DFT results

K3PuO4(OH)2·2H2O (P2_1/c) by r²SCAN → site moments (Pu) 1.00 μB
C20H34N2NiO10 (P-1) by r2SCAN+rVV10 → site moments (N) 0.05 μB, site moments (Ni) 1.63 μB